At the HSE03 level, scandium indium aluminum nitride (Sc2InAlN4) [R-3m, no. 166] (+2% uniaxial strain along [0001]) shows a calculated minimum vertical band gap of 3.052 eV.

At the r2SCAN meta-GGA level, ordered Hf0.5Ti0.5Ge [R-3m, no. 166] shows a basal-plane resistivity due to electron-phonon scattering at 300 K of 32.35 micro-ohm cm, a phonon resistivity ρph parallel to c at T = 300 K of 25.82 micro-ohm cm, an electron-phonon coupling parameter of 0.204 and an electronic mean free path at T = 300 K of 12.27 nm.

According to r2SCAN+rVV10, amorphous Zn61In33W6 oxide (remark: a learned potential made the glass) has a high-frequency dielectric constant of 4.37 and a static dielectric constant κ of 15.4.

At the r2SCAN meta-GGA level, calcium cadmium fluoride (CaCdF4) [I4_1/amd, no. 141] (on the lattice of CaZnF4) shows a lowest optical-branch frequency at the BZ center (negative for an imaginary mode) of 118.2 cm⁻¹, a relative permittivity εr (electronic contribution, averaged over directions) of 2.423, a mean long-wavelength refractive index of 1.557 and a birefringence Δn (ne − no) of 0.019.

According to r2SCAN meta-GGA, Rb2MoO2F4 [Cmc2_1, no. 36] has a magnitude of CQ(O) of 3.57 MHz and a frequency of the uppermost O NQR line of 1.05 MHz.

According to r2SCAN meta-GGA, the (010) surface of TaMo3 [Imma] has an E_surf of 3.03 J m⁻².

Experiment gives Ag0.5In0.5Cr2Se4 (alloy) a Curie temperature of 50 K. At the r2SCAN meta-GGA level, silver indium chromium selenide (AgInCr4Se8) [F-43m, no. 216] shows a Curie temp. of 190 K, a T_MFA of 355 K, a Curie–Weiss temperature of 355 K, a magnon bandwidth of 82 meV, a spin-wave stiffness constant D of 112 meV Å² and an A_exch of 1.7 pJ/m.

According to r2SCAN meta-GGA, a (100) slab of Ti-V-Ir compound Ti2VIr [Ama2, no. 40] (Ti termination above TiVIr) has a workfunction of 3.33 eV.